HISS predicts that GaInAsSb (space group R3m, no. 160) has a cell volume (hexagonal axes) of 677.0 Å³ and a number of formula units Z of 6. rev-vdW-DF2 gives inverse spinel In2MgS4 (space group Imma, no. 74) a unit cell volume of 627.5 Å³ and a number of formula units Z of 4.